Compound & Space group & Case & Theory & Tensile surface stress averaged over directions [N/m] \\
\hline
cubic ZnNi4Zr(110) surface & No. 216 & top layer a half-occupied layer of Ni, then ZrNi2Zn & DFT (r2SCAN) & 2.0 \\